{"compound": "orthorhombic CuCoSnSe4", "space_group": "Imma, orthorhombic", "system": "using the CuCoSnS4 cell parameters", "method": "PBEsol", "elastic Debye temperature [K]": 259.3}
{"compound": "Y2ZnAl", "space_group": "P4/mmm", "method": "HSE12s", "elastic Debye temperature [K]": 352.1}
{"compound": "tetragonal Cd2GeSe4", "space_group": "I-4, tetragonal", "method": "MACE-MPA-0 (machine-learned potential)", "elastic Debye temperature [K]": 182.3}
{"compound": "cubic Ti2TaSn", "space_group": "Fm-3m, cubic", "method": "PBEsol", "elastic Debye temperature [K]": 290.0}
{"compound": "orthorhombic Y2Rh2In", "space_group": "Immm, orthorhombic", "method": "PBEsol", "elastic Debye temperature [K]": 256.3}
{"compound": "rhombohedral LiIn2BiI6", "space_group": "R3, rhombohedral", "method": "HISS", "elastic Debye temperature [K]": 93.36}